Q: What does r2SCAN+U give for BaMn(PO4)2 (C2/m)?
A: The elastic stiffness constant C46 is -5.6 GPa.

Q: What does r2SCAN+rVV10 give for Ag2S3SeSnSr (P1)?
A: The elastic stiffness constant C45 is -0.2 GPa, the elastic stiffness constant C46 is 3.0 GPa and the elastic stiffness constant C56 is -4.9 GPa.

Task: estimate the DFT (r2SCAN) result for scheelite-type ScVO4 (I41/a).
Answer: elastic stiffness constant C11 312 GPa, elastic stiffness constant C12 147 GPa, elastic stiffness constant C13 111 GPa, elastic stiffness constant C33 234 GPa, elastic stiffness constant C44 46.9 GPa and elastic stiffness constant C66 41.1 GPa

Task: estimate the DFT (r2SCAN) result for Au2BaZn2 (P4/nmm).
Answer: elastic stiffness constant C11 99.0 GPa, elastic stiffness constant C12 39.2 GPa, elastic stiffness constant C13 57.0 GPa, elastic stiffness constant C33 82.3 GPa, elastic stiffness constant C44 21.9 GPa and elastic stiffness constant C66 5.5 GPa

Task: estimate the DFT (r2SCAN) result for LaNiSiSn (Cmcm).
Answer: elastic stiffness constant C44 69.4 GPa, elastic stiffness constant C55 49.3 GPa and elastic stiffness constant C66 39.6 GPa

Task: estimate the r2SCAN+U result for Ba(VO)2(PO4)2 (P21/c).
Answer: elastic stiffness constant C46 -3.2 GPa

Q: What does DFT (r2SCAN) give for Al5AuSc6 (Cmmm)?
A: The elastic stiffness constant C11 is 167 GPa, the elastic stiffness constant C12 is 7.2 GPa, the elastic stiffness constant C13 is 85.2 GPa, the elastic stiffness constant C22 is 166 GPa, the elastic stiffness constant C23 is 82.0 GPa and the elastic stiffness constant C33 is 90.4 GPa.

Q: What does r2SCAN+rVV10 give for BaSn2Te3 (C2/c)?
A: The elastic stiffness constant C11 is 81.3 GPa, the elastic stiffness constant C12 is 3.7 GPa, the elastic stiffness constant C13 is 28.3 GPa, the elastic stiffness constant C22 is 57.7 GPa, the elastic stiffness constant C23 is 3.3 GPa and the elastic stiffness constant C33 is 76.4 GPa.

Task: estimate the DFT (r2SCAN) result for Fe3S (I-4).
Answer: elastic stiffness constant C16 8.1 GPa

Task: estimate the r2SCAN+rVV10 result for CrPdTe4 (P2/m).
Answer: elastic stiffness constant C11 48.3 GPa, elastic stiffness constant C12 28.5 GPa, elastic stiffness constant C13 36.6 GPa, elastic stiffness constant C22 95.8 GPa, elastic stiffness constant C23 38.3 GPa and elastic stiffness constant C33 93.1 GPa

Q: What does DFT (r2SCAN) give for Pd5SiSb (P4/mmm)?
A: The elastic stiffness constant C11 is 228 GPa, the elastic stiffness constant C12 is 162 GPa, the elastic stiffness constant C13 is 125 GPa, the elastic stiffness constant C33 is 234 GPa, the elastic stiffness constant C44 is 47.5 GPa and the elastic stiffness constant C66 is 87.8 GPa.

Task: estimate the r2SCAN+rVV10 result for AsF6Hg2 (C2/m).
Answer: elastic stiffness constant C44 12.5 GPa, elastic stiffness constant C55 1.7 GPa, elastic stiffness constant C66 4.5 GPa, elastic stiffness constant C15 2.8 GPa, elastic stiffness constant C25 0.6 GPa and elastic stiffness constant C35 0.7 GPa

Q: What does DFT (r2SCAN) give for N2SrZn2 (C2/m)?
A: The elastic stiffness constant C44 is 77.9 GPa, the elastic stiffness constant C55 is 71.6 GPa, the elastic stiffness constant C66 is 65.4 GPa, the elastic stiffness constant C15 is 3.4 GPa, the elastic stiffness constant C25 is 8.1 GPa and the elastic stiffness constant C35 is 2.3 GPa.

Q: What does DFT (r2SCAN) give for TiV3Al2C2 (P3m1)?
A: The elastic stiffness constant C11 is 347 GPa, the elastic stiffness constant C12 is 77.0 GPa, the elastic stiffness constant C13 is 97.4 GPa, the elastic stiffness constant C33 is 335 GPa, the elastic stiffness constant C44 is 148 GPa and the elastic stiffness constant C14 is -1.6 GPa.

Q: What does r2SCAN+rVV10 give for C14H11LiO4 (P-1)?
A: The elastic stiffness constant C45 is 0.3 GPa, the elastic stiffness constant C46 is 1.1 GPa and the elastic stiffness constant C56 is -0.9 GPa.

Task: estimate the DFT (r2SCAN) result for Ba2CuO4 (I4/mmm).
Answer: elastic stiffness constant C11 177 GPa, elastic stiffness constant C12 70.6 GPa, elastic stiffness constant C13 57.5 GPa, elastic stiffness constant C33 168 GPa, elastic stiffness constant C44 35.0 GPa and elastic stiffness constant C66 62.8 GPa